Simulation summary

1. C1 Mn3 Zn1 (#221), -1.2% biaxial strain in the (110) plane: MACE-MPA-0 (machine-learned potential) softest optical mode frequency at q = 0 (negative if unstable) 134.4 1/cm
2. wurtzite CdO: r2SCAN softest optical mode frequency at q = 0 (negative if unstable) 58.73 1/cm
3. As1 Ga1 O4 (#216): r2SCAN+D3(BJ) softest optical mode frequency at q = 0 (negative if unstable) -149.6 1/cm, ε_∞ (isotropic average) 2.213, long-wavelength index of refraction (isotropic average) 1.488, n_e − n_o 0.000
4. Cd2 Hg3 Se5 (#160): Stillinger-Weber (force field) softest optical mode frequency at q = 0 (negative if unstable) 29.51 1/cm
5. Nb2PtS4Se2 (P3m1): r2SCAN+D3(BJ) softest optical mode frequency at q = 0 (negative if unstable) 23.15 1/cm
6. Hg4 Se3 Sn1 Te2 (#160): PBEsol softest optical mode frequency at q = 0 (negative if unstable) 21.12 1/cm
7. O8 Si3 Sn1 (#47): rigid-ion Morse (force field) softest optical mode frequency at q = 0 (negative if unstable) -115.0 1/cm
8. Au2AgIn (P4/mmm): HSE06 softest optical mode frequency at q = 0 (negative if unstable) 58.10 1/cm
9. Al1 Ir2 Y1 Zr1 (#119), +1.2% uniaxial strain along [001]: PBEsol softest optical mode frequency at q = 0 (negative if unstable) 88.68 1/cm
10. C4 Nb2 Ti1 W1 (#156): PET-OMat-S (machine-learned potential) softest optical mode frequency at q = 0 (negative if unstable) 68.44 1/cm
11. Cd3 Hg1 S2 Se2 (#160), +1% biaxial strain in the (10-10) plane: PET-MAD-S 1.6 (machine-learned potential) softest optical mode frequency at q = 0 (negative if unstable) 22.20 1/cm
12. Mo1 O4 Zn1 (#88): r2SCAN softest optical mode frequency at q = 0 (negative if unstable) -50.45 1/cm
13. KSrRhH6 (F-43m), +3% biaxial strain in the (110) plane, other dimensions held: PBEsol softest optical mode frequency at q = 0 (negative if unstable) 102.0 1/cm, ε_∞ (isotropic average) 3.624, long-wavelength index of refraction (isotropic average) 1.904
14. Al3 Fe1 Mn2 (#123): PBEsol softest optical mode frequency at q = 0 (negative if unstable) 167.8 1/cm
15. kotulskite (PdTe), +1% biaxial strain in the (0001) plane, other dimensions held: PBEsol softest optical mode frequency at q = 0 (negative if unstable) 68.01 1/cm
16. Mg4HgS2Se3 (R3m): PBEsol softest optical mode frequency at q = 0 (negative if unstable) 22.22 1/cm
17. 1T-TaS2 (#164), +1.2% biaxial strain in the (0001) plane: HSE06+D3(BJ) softest optical mode frequency at q = 0 (negative if unstable) 234.5 1/cm
18. Hg5 S4 Se1 (#160): PBEsol softest optical mode frequency at q = 0 (negative if unstable) 17.63 1/cm
19. Al2 Ga2 N1 Sb3 (#8): r2SCAN softest optical mode frequency at q = 0 (negative if unstable) -71.06 1/cm
20. In1 N4 Sc2 Y1 (#65), +1% biaxial strain in the (001) plane: r2SCAN softest optical mode frequency at q = 0 (negative if unstable) 116.3 1/cm
21. Ge2 Mg1 Pt1 Sr1 (#119): PET-MAD-S 1.6 (machine-learned potential) softest optical mode frequency at q = 0 (negative if unstable) 64.58 1/cm
22. Hf1 Te1 (#109): LDA+SOC softest optical mode frequency at q = 0 (negative if unstable) 97.27 1/cm
23. RuNi4Al5 (P4/mmm): MACE-MPA-0 (machine-learned potential) softest optical mode frequency at q = 0 (negative if unstable) 85.05 1/cm
24. ScReNi4 (F-43m): HSE06 softest optical mode frequency at q = 0 (negative if unstable) 79.23 1/cm
25. Cu2 Hg1 Se4 Si1 (#121): PET-OMAD-S (machine-learned potential) softest optical mode frequency at q = 0 (negative if unstable) 33.74 1/cm, orientation-averaged phonon thermal conductivity at room temperature 1.415 W m⁻¹ K⁻¹, in-plane (⊥ c) lattice thermal conductivity at room temperature 1.549 W m⁻¹ K⁻¹, lattice thermal conductivity in the c direction at room temperature 1.147 W m⁻¹ K⁻¹, isotropic average of the lattice thermal conductivity tensor at room temperature in the absence of isotopic disorder 1.421 W m⁻¹ K⁻¹
26. Al1 O4 W1 (#12): GAM softest optical mode frequency at q = 0 (negative if unstable) 140.5 1/cm
27. Co1 Ni1 Zn2 (#123): PET-OMat-S (machine-learned potential) softest optical mode frequency at q = 0 (negative if unstable) 74.03 1/cm
28. InGa3AlSb5 (R3m), +2% biaxial strain in the (0001) plane, other dimensions held: PBEsol softest optical mode frequency at q = 0 (negative if unstable) 29.87 1/cm
29. B2 C1 Se1 (#122): PBEsol softest optical mode frequency at q = 0 (negative if unstable) 239.2 1/cm
30. Cl6 Li1 Na2 Rh1 (#146): vdW-DF softest optical mode frequency at q = 0 (negative if unstable) 66.78 1/cm
31. Be1 Li1 P1 (#129), +1.5% uniaxial strain along [001]: PBEsol softest optical mode frequency at q = 0 (negative if unstable) 195.5 1/cm, orientation-averaged phonon thermal conductivity at room temperature 9.219 W m⁻¹ K⁻¹, in-plane (⊥ c) lattice thermal conductivity at room temperature 11.59 W m⁻¹ K⁻¹, isotropic average of the lattice thermal conductivity tensor at room temperature in the absence of isotopic disorder 9.320 W m⁻¹ K⁻¹
32. Ti3Ir2Pt (P4/mmm), -2.4% biaxial strain in the (001) plane: PET-OMAD-S (machine-learned potential) softest optical mode frequency at q = 0 (negative if unstable) 63.56 1/cm